DFT results

With HSE, we obtain for pseudobrookite Sc2TiO5 a unit cell volume (32 atoms) of 397.1 Å³.

Calculations on SrCaF4 [R-3m, rhombohedral] with GGA-PBEsol yield a unit cell volume (hexagonal axes) of 262.3 Å³, a number of formula units Z of 3 and a volume per atom of 14.57 Å³.

Calculations on Lu12AgTa3O28 [P2, monoclinic] with r2SCANh yield a unit cell volume (Z = 1) of 554.4 Å³.

With r²SCAN, we obtain for Cs2CuFeCl6 [Imm2, orthorhombic] a unit cell volume (Z = 2) of 531.4 Å³ and a volume per atom of 26.57 Å³.

With r²SCAN, we obtain for MgGaO(PO4) [C2/c, monoclinic] a unit cell volume of 341.8 Å³, a number of formula units Z of 4 and a volume per atom of 10.68 Å³.

With r²SCAN, we obtain for Ti [R-3m, rhombohedral] a unit cell volume (hexagonal axes, 9 atoms) of 156.2 Å³.

Calculations on Ta6Nb5Ir [Immm, orthorhombic] with r²SCAN yield a unit cell volume of 421.2 Å³, a number of atoms in the cell of 24 and a volume per atom of 17.55 Å³.

With GGA-PBE, we obtain for monoclinic HfO2 a unit cell volume of 140.0 Å³ and a number of atoms in the cell of 12.

Calculations on Ca2TeCl2 [P-3m1, trigonal] with GGA-PBEsol yield a unit cell volume (Z = 1) of 135.6 Å³.

With r²SCAN, we obtain for HfNbN2 [Pmm2, orthorhombic] a unit cell volume (Z = 1) of 45.46 Å³ and a volume per atom of 11.37 Å³.

With GGA-PBEsol, we obtain for In7AlN6Sb2 [Pm, monoclinic] a unit cell volume of 303.2 Å³ and a number of formula units Z of 1.

Calculations on HfSn3O8 [Immm] with MACE-MPA-0+D3(BJ) (machine-learned potential) yield a unit cell volume of 298.4 Å³, a number of atoms in the cell of 24 and a volume per atom of 12.43 Å³.

Calculations on YAgAl [P-6m2, hexagonal] with GGA-PBEsol yield a unit cell volume (6 atoms) of 125.5 Å³ and a volume per atom of 20.92 Å³.

With r²SCAN, we obtain for NaBa3Sc2InAs2O5 [I-4m2] a unit cell volume of 530.0 Å³, a number of atoms in the cell of 28 and a volume per atom of 18.93 Å³.

Calculations on V3Co3O [Fd-3m, cubic] with r²SCAN yield a unit cell volume of 1244 Å³ and a number of atoms in the cell of 112.

Calculations on YAlTaNbO8 [P2, monoclinic] with GGA-PBE yield a unit cell volume of 141.1 Å³ and a number of atoms in the cell of 12.